Simulation summary

BaBeCl4 (space group I4_1/a) was studied in r²SCAN+rVV10, where its net magnetization equals 0.00 Bohr magnetons per atom.
AcNiSi (space group P4/nmm) was studied in r²SCAN+rVV10, where its net magnetization equals 0.00 Bohr magnetons per atom.